First-principles data

formula; symmetry; system; theory; remark; result
TiTl2O3; Pnma, no. 62; n-type conduction; HSE06+SOC; -; "Seebeck coefficient at 900 K (doping 1e+18 per cm³) -575 μV/K; Seebeck coefficient at 900 K (doping 1e+19 per cm³) -380 μV/K; Seebeck coefficient at 900 K (doping 1e+20 per cm³) -208 μV/K; Seebeck coefficient at 900 K (doping 1e+21 per cm³) -89 μV/K"
Ga2HgSe2; R-3m, no. 166; n-type conduction; HSE06+SOC; -; "Seebeck coefficient at 900 K (doping 1e+18 per cm³) -609 μV/K; Seebeck coefficient at 900 K (doping 1e+19 per cm³) -412 μV/K; Seebeck coefficient at 900 K (doping 1e+20 per cm³) -226 μV/K; Seebeck coefficient at 900 K (doping 1e+21 per cm³) -96 μV/K"
GaLa5Se8; I-4, no. 82; hole carriers; r2SCAN+SOC; -; "Seebeck coefficient at 900 K (doping 1e+18 per cm³) 674 μV/K; Seebeck coefficient at 900 K (doping 1e+19 per cm³) 477 μV/K; Seebeck coefficient at 900 K (doping 1e+20 per cm³) 280 μV/K; Seebeck coefficient at 900 K (doping 1e+21 per cm³) 90 μV/K"
Sr3ScB3O9; R-3, no. 148; n-type conduction; r2SCAN+SOC; The electrons are so heavy that they may hop rather than move in bands, which the calculation assumes; "Seebeck coefficient at 900 K (doping 1e+18 per cm³) -901 μV/K; Seebeck coefficient at 900 K (doping 1e+19 per cm³) -702 μV/K; Seebeck coefficient at 900 K (doping 1e+20 per cm³) -504 μV/K; Seebeck coefficient at 900 K (doping 1e+21 per cm³) -304 μV/K"
BiYSe3; P21/m, no. 11; hole carriers; r2SCAN+SOC; The undoped crystal's own electrons and holes change the coefficient by 10 μV/K or more up to 10¹⁸ per cm³ at 900 K, and the second set's often at heavier doping and lower temperature too. Those values hang on the gap, and on giving electrons and holes the same relaxation time. r2SCAN usually makes a gap too narrow. HSE06 gives these bands a gap of 1.04 eV; "Seebeck coefficient at 900 K (doping 1e+18 per cm³) 330 μV/K; Seebeck coefficient at 900 K (doping 1e+19 per cm³) 440 μV/K; Seebeck coefficient at 900 K (doping 1e+20 per cm³) 256 μV/K; Seebeck coefficient at 900 K (doping 1e+21 per cm³) 121 μV/K"
RuVAs; F-43m, no. 216; n-type conduction; HSE06+SOC; -; "Seebeck coefficient at 900 K (doping 1e+18 per cm³) -485 μV/K; Seebeck coefficient at 900 K (doping 1e+19 per cm³) -583 μV/K; Seebeck coefficient at 900 K (doping 1e+20 per cm³) -392 μV/K; Seebeck coefficient at 900 K (doping 1e+21 per cm³) -209 μV/K"
Y2Ge2O7; C2/m, no. 12; n-type conduction; HSE06+SOC; -; "Seebeck coefficient at 900 K (doping 1e+18 per cm³) -535 μV/K; Seebeck coefficient at 900 K (doping 1e+19 per cm³) -338 μV/K; Seebeck coefficient at 900 K (doping 1e+20 per cm³) -156 μV/K"
MgRbBO3; P213, no. 198; n-type conduction; r2SCAN+SOC; -; "Seebeck coefficient at 900 K (doping 1e+18 per cm³) -550 μV/K; Seebeck coefficient at 900 K (doping 1e+19 per cm³) -354 μV/K; Seebeck coefficient at 900 K (doping 1e+20 per cm³) -169 μV/K"
Ga3Sr3SbSi2O14; P321, no. 150; n-type conduction; r2SCAN+SOC; -; "Seebeck coefficient at 900 K (doping 1e+18 per cm³) -533 μV/K; Seebeck coefficient at 900 K (doping 1e+19 per cm³) -336 μV/K; Seebeck coefficient at 900 K (doping 1e+20 per cm³) -155 μV/K"
BiPtSbO6; P-31c; holes; HSE06+SOC; -; "Seebeck coefficient at 900 K (doping 1e+18 per cm³) 754 μV/K; Seebeck coefficient at 900 K (doping 1e+19 per cm³) 556 μV/K; Seebeck coefficient at 900 K (doping 1e+20 per cm³) 357 μV/K; Seebeck coefficient at 900 K (doping 1e+21 per cm³) 157 μV/K"
chalcopyrite GaAgS2; -; hole carriers; HSE06+SOC; -; "Seebeck coefficient at 900 K (doping 1e+18 per cm³) 761 μV/K; Seebeck coefficient at 900 K (doping 1e+19 per cm³) 563 μV/K; Seebeck coefficient at 900 K (doping 1e+20 per cm³) 367 μV/K; Seebeck coefficient at 900 K (doping 1e+21 per cm³) 184 μV/K"
Hg2GeSiP4; I-4, no. 82; n-type conduction; HSE06+SOC; -; "Seebeck coefficient at 900 K (doping 1e+18 per cm³) -514 μV/K; Seebeck coefficient at 900 K (doping 1e+19 per cm³) -326 μV/K; Seebeck coefficient at 900 K (doping 1e+20 per cm³) -172 μV/K"
K3ReO2C4N4; P-1, no. 2; hole carriers; HSE06+SOC; The holes are so heavy that they may hop rather than move in bands, which the calculation assumes; "Seebeck coefficient at 900 K (doping 1e+18 per cm³) 774 μV/K; Seebeck coefficient at 900 K (doping 1e+19 per cm³) 575 μV/K; Seebeck coefficient at 900 K (doping 1e+20 per cm³) 376 μV/K; Seebeck coefficient at 900 K (doping 1e+21 per cm³) 166 μV/K"
SiTeS; P21/c, no. 14; n-type conduction; r2SCAN+SOC; -; "Seebeck coefficient at 900 K (doping 1e+18 per cm³) -710 μV/K; Seebeck coefficient at 900 K (doping 1e+19 per cm³) -512 μV/K; Seebeck coefficient at 900 K (doping 1e+20 per cm³) -314 μV/K; Seebeck coefficient at 900 K (doping 1e+21 per cm³) -131 μV/K"
rock-salt AgBr; Fm-3m; holes; r2SCAN+SOC; The undoped crystal's own electrons and holes change the coefficient by 10 μV/K or more up to 10¹⁸ per cm³ at 900 K, and the second set's often at heavier doping and lower temperature too. Those values hang on the gap, and on giving electrons and holes the same relaxation time. r2SCAN usually makes a gap too narrow. HSE06 gives these bands a gap of 1.92 eV; "Seebeck coefficient at 900 K (doping 1e+18 per cm³) 820 μV/K; Seebeck coefficient at 900 K (doping 1e+19 per cm³) 633 μV/K; Seebeck coefficient at 900 K (doping 1e+20 per cm³) 436 μV/K; Seebeck coefficient at 900 K (doping 1e+21 per cm³) 242 μV/K"
AgMg2InTe4; I-42m; electrons; r2SCAN+SOC; -; "Seebeck coefficient at 900 K (doping 1e+18 per cm³) -504 μV/K; Seebeck coefficient at 900 K (doping 1e+19 per cm³) -317 μV/K; Seebeck coefficient at 900 K (doping 1e+20 per cm³) -176 μV/K; Seebeck coefficient at 900 K (doping 1e+21 per cm³) -75 μV/K"
VHfAgO5; C2/c, no. 15; n-type conduction; HSE06+SOC; -; "Seebeck coefficient at 900 K (doping 1e+18 per cm³) -758 μV/K; Seebeck coefficient at 900 K (doping 1e+19 per cm³) -560 μV/K; Seebeck coefficient at 900 K (doping 1e+20 per cm³) -362 μV/K; Seebeck coefficient at 900 K (doping 1e+21 per cm³) -174 μV/K"
Cd2GeSiAs4; I-4, no. 82; hole carriers; HSE06+SOC; -; "Seebeck coefficient at 900 K (doping 1e+18 per cm³) 615 μV/K; Seebeck coefficient at 900 K (doping 1e+19 per cm³) 423 μV/K; Seebeck coefficient at 900 K (doping 1e+20 per cm³) 246 μV/K; Seebeck coefficient at 900 K (doping 1e+21 per cm³) 112 μV/K"
TlIO3; R3m; holes; HSE06+SOC; -; "Seebeck coefficient at 900 K (doping 1e+18 per cm³) 724 μV/K; Seebeck coefficient at 900 K (doping 1e+19 per cm³) 526 μV/K; Seebeck coefficient at 900 K (doping 1e+20 per cm³) 334 μV/K; Seebeck coefficient at 900 K (doping 1e+21 per cm³) 181 μV/K"
GaCuTe2; R3m, no. 160; hole carriers; r2SCAN+SOC; The undoped crystal's own electrons and holes change the coefficient by 10 μV/K or more up to 10²⁰ per cm³ at 300 K, up to 10²¹ at 600 K and up to 10²¹ at 900 K, and the second set's often at heavier doping and lower temperature too. Those values, of which some even have their sign reversed, hang on the overlap, and on giving electrons and holes the same relaxation time. r2SCAN can close a real gap. HSE06 gives these bands no gap; "Seebeck coefficient at 900 K (doping 1e+18 per cm³) -52 μV/K; Seebeck coefficient at 900 K (doping 1e+19 per cm³) -51 μV/K; Seebeck coefficient at 900 K (doping 1e+20 per cm³) -43 μV/K; Seebeck coefficient at 900 K (doping 1e+21 per cm³) 41 μV/K"
zinc blende CdSe; -; n-type conduction; HSE06+SOC; -; "Seebeck coefficient at 900 K (doping 1e+18 per cm³) -364 μV/K; Seebeck coefficient at 900 K (doping 1e+19 per cm³) -180 μV/K"
La3AgO6; P2/m; holes; r2SCAN+SOC; The undoped crystal's own electrons and holes change the coefficient by 10 μV/K or more up to 10¹⁸ per cm³ at 900 K, and the second set's often at heavier doping and lower temperature too. Those values hang on the gap, and on giving electrons and holes the same relaxation time. r2SCAN usually makes a gap too narrow. HSE06 gives these bands a gap of 2.47 eV; "Seebeck coefficient at 900 K (doping 1e+18 per cm³) 771 μV/K; Seebeck coefficient at 900 K (doping 1e+19 per cm³) 615 μV/K; Seebeck coefficient at 900 K (doping 1e+20 per cm³) 418 μV/K; Seebeck coefficient at 900 K (doping 1e+21 per cm³) 226 μV/K"
C6H8O4Zn; P-1, no. 2; hole carriers; r2SCAN+SOC; The holes are so heavy that they may hop rather than move in bands, which the calculation assumes; "Seebeck coefficient at 900 K (doping 1e+18 per cm³) 791 μV/K; Seebeck coefficient at 900 K (doping 1e+19 per cm³) 593 μV/K; Seebeck coefficient at 900 K (doping 1e+20 per cm³) 395 μV/K; Seebeck coefficient at 900 K (doping 1e+21 per cm³) 199 μV/K"
Ca11Si4O18S; I4/mmm; holes; r2SCAN+SOC; -; "Seebeck coefficient at 900 K (doping 1e+18 per cm³) 767 μV/K; Seebeck coefficient at 900 K (doping 1e+19 per cm³) 568 μV/K; Seebeck coefficient at 900 K (doping 1e+20 per cm³) 370 μV/K; Seebeck coefficient at 900 K (doping 1e+21 per cm³) 175 μV/K"
Ta2O5; Pmmn, no. 59; hole carriers; r2SCAN+SOC; -; "Seebeck coefficient at 900 K (doping 1e+18 per cm³) 802 μV/K; Seebeck coefficient at 900 K (doping 1e+19 per cm³) 604 μV/K; Seebeck coefficient at 900 K (doping 1e+20 per cm³) 406 μV/K; Seebeck coefficient at 900 K (doping 1e+21 per cm³) 215 μV/K"
SrIr2B2; Fddd; electrons; HSE06+SOC; -; "Seebeck coefficient at 900 K (doping 1e+18 per cm³) 24 μV/K; Seebeck coefficient at 900 K (doping 1e+19 per cm³) 24 μV/K; Seebeck coefficient at 900 K (doping 1e+20 per cm³) 22 μV/K; Seebeck coefficient at 900 K (doping 1e+21 per cm³) -3 μV/K"
InBa2SbSe5; Cmc21, no. 36; hole carriers; r2SCAN+SOC; The undoped crystal's own electrons and holes change the coefficient by 10 μV/K or more up to 10¹⁸ per cm³ at 900 K, and the second set's often at heavier doping and lower temperature too. Those values hang on the gap, and on giving electrons and holes the same relaxation time. r2SCAN usually makes a gap too narrow. HSE06 gives these bands a gap of 1.45 eV; "Seebeck coefficient at 900 K (doping 1e+18 per cm³) 640 μV/K; Seebeck coefficient at 900 K (doping 1e+19 per cm³) 460 μV/K; Seebeck coefficient at 900 K (doping 1e+20 per cm³) 264 μV/K; Seebeck coefficient at 900 K (doping 1e+21 per cm³) 78 μV/K"
BiInS2; C2/c; electrons; r2SCAN+SOC; The undoped crystal's own electrons and holes change the coefficient by 10 μV/K or more up to 10²¹ per cm³ at 300 K, up to 10²¹ at 600 K and up to 10²¹ at 900 K, and the second set's often at heavier doping and lower temperature too. Those values hang on the overlap, and on giving electrons and holes the same relaxation time. r2SCAN can close a real gap. HSE06 gives these bands no gap; "Seebeck coefficient at 900 K (doping 1e+18 per cm³) -6 μV/K; Seebeck coefficient at 900 K (doping 1e+19 per cm³) -5 μV/K; Seebeck coefficient at 900 K (doping 1e+20 per cm³) -5 μV/K"
PtGeSe4; C2/m, no. 12; n-type conduction; HSE06+SOC; -; "Seebeck coefficient at 900 K (doping 1e+18 per cm³) -420 μV/K; Seebeck coefficient at 900 K (doping 1e+19 per cm³) -544 μV/K; Seebeck coefficient at 900 K (doping 1e+20 per cm³) -354 μV/K; Seebeck coefficient at 900 K (doping 1e+21 per cm³) -176 μV/K"
SiTe; Cm; holes; r2SCAN+SOC; The undoped crystal's own electrons and holes change the coefficient by 10 μV/K or more up to 10¹⁸ per cm³ at 600 K and up to 10¹⁹ at 900 K, and the second set's often at heavier doping and lower temperature too. Those values, of which some even have their sign reversed, hang on the gap, and on giving electrons and holes the same relaxation time. r2SCAN usually makes a gap too narrow. HSE06 gives these bands a gap of 0.92 eV; "Seebeck coefficient at 900 K (doping 1e+18 per cm³) -33 μV/K; Seebeck coefficient at 900 K (doping 1e+19 per cm³) 299 μV/K; Seebeck coefficient at 900 K (doping 1e+20 per cm³) 291 μV/K; Seebeck coefficient at 900 K (doping 1e+21 per cm³) 122 μV/K"
RbGeBr3; Pna21, no. 33; hole carriers; HSE06+SOC; -; "Seebeck coefficient at 900 K (doping 1e+18 per cm³) 500 μV/K; Seebeck coefficient at 900 K (doping 1e+19 per cm³) 305 μV/K; Seebeck coefficient at 900 K (doping 1e+20 per cm³) 136 μV/K"
AlMg2AgTe4; I-42m, no. 121; hole carriers; HSE06+SOC; -; "Seebeck coefficient at 900 K (doping 1e+18 per cm³) 679 μV/K; Seebeck coefficient at 900 K (doping 1e+19 per cm³) 481 μV/K; Seebeck coefficient at 900 K (doping 1e+20 per cm³) 288 μV/K; Seebeck coefficient at 900 K (doping 1e+21 per cm³) 118 μV/K"